Simulation summary

Calculations on the (11-21) surface of CaCu2Al3 (P6/mmm) with r²SCAN yield a surface energy of 1.3 J/m2.
Calculations on a (011) slab of HfZnAl (#74) with r²SCAN yield a surface energy of 1.8 J/m2.